With r2SCAN meta-GGA, we obtain for Rb3Cu2InF9 (C2/m) a magnetic moment of 0.07 μB per atom.
With GGA-PBEsol, we obtain for Mo(N3)3 (Pm-3m) a magnetic moment of 0.00 μB per atom.
With r2SCAN meta-GGA, we obtain for Sr3Ni2Rh7 (R-3m) a magnetic moment of 0.00 μB per atom.
With r2SCAN meta-GGA, we obtain for orthorhombic CoCs₂O₃ (Cmce, orthorhombic) a magnetic moment of 0.00 μB per atom.